Simulation summary

When copper disulphide in P42/mnm is calculated with r2SCAN meta-GGA, the cell volume (12 atoms) is 244.8 Å³.

We ran r2SCAN+rVV10 on Ca6ZrO8 in Fm-3m and found that its volume of the conventional unit cell is 860.4 Å³ and its number of formula units Z is 4.

When CoCu7 in P-6m2 is calculated with SevenNet-l3i5 (machine-learned potential), the volume of the unit cell is 94.09 Å³ and the number of formula units Z is 1.

When CsCl-type caesium bromide in Pm-3m is calculated with revTPSS, the volume of the conventional unit cell is 81.16 Å³ and the number of atoms in the cell is 2.

We ran PBE+D3(BJ) on BiSbSe2I2 in P21/m and found that its cell volume V (12 atoms) is 376.4 Å³.

When FeNiZn4Ag2 in P4/mmm is calculated with PET-OMat-S (machine-learned potential), the unit-cell volume (Z = 1) is 113.8 Å³.

When AgCuN in P-6m2 is calculated with DFT (PBEsol), the unit cell volume is 39.45 Å³, the number of formula units Z is 1 and the volume per atom is 13.15 Å³.

When YCoAl4 in Pmma is calculated with r2SCAN meta-GGA, the volume of the conventional unit cell is 202.1 Å³ and the number of atoms in the cell is 12.

When Sc2Se2Te in I-4m2 is calculated with DFT-LDA, the unit cell volume (10 atoms) is 271.6 Å³.

We ran SevenNet-0 (machine-learned potential) on ZrTiZn2Cu2In2 in P-4m2 (remark: doubtful: it relaxed to a cell whose proportions differ from the given one's by over 8%) and found that its volume of the unit cell is 134.2 Å³, its number of formula units Z is 1 and its volume per atom is 16.78 Å³.

We ran PET-OMat-S (machine-learned potential) on PdNiAu6 in I4/mmm and found that its unit cell volume is 267.3 Å³ and its number of atoms in the cell is 16.

We ran r2SCAN meta-GGA on ullmannite-type IrSbSe in P213 and found that its cell volume is 241.8 Å³, its number of atoms in the cell is 12 and its volume per atom is 20.15 Å³.

We ran r2SCAN+rVV10 on Cs3Bi2Ta3O12 in P21/m and found that its cell volume V (Z = 2) is 804.0 Å³.

We ran r2SCAN+rVV10 on Rb6Sn2S7 in P212121 and found that its volume of the conventional unit cell is 1964 Å³ and its number of formula units Z is 4.

We ran r2SCANh on LiLu5Ti2O12 in P21/c and found that its volume of the conventional unit cell (Z = 2) is 456.4 Å³ and its volume per atom is 11.41 Å³.

When calcium copper selenite in C2/c is calculated with r2SCAN+U, the unit-cell volume is 567.6 Å³ and the number of atoms in the cell is 40.